Compound; Symmetry; Method; Energy above the convex hull [meV per atom]; Cohesive energy per atom [eV/atom]; N(EF) [per eV per atom]; Band-structure Sommerfeld coefficient γ_band [mJ/(mol K²)]; D_calc [g/cm3]; SOC-corrected formation energy [eV/atom]
SnPd₇Si₂; I4/mmm, No. 139; DFT (r2SCAN); 17; 4.75; 0.30; 7.0; 9.82; -0.610